First-principles data

At the VASP (PBEsol) level, GaSe, doped with 10^18 cm⁻³ Cd, grown at 800 °C with anion share 0.5 (remark: in holes, at the solubility limit) shows a log10 of the doping limit in cm⁻³ of 18.62.